First-principles data

Calculations on Sc2MgGeO6 (#146) with MACE-MPA-0 (machine-learned potential) yield a bulk modulus K of 154 GPa.
With r2SCAN meta-GGA, we obtain for CoMnGe4 (#87) a bulk modulus K of 100 GPa.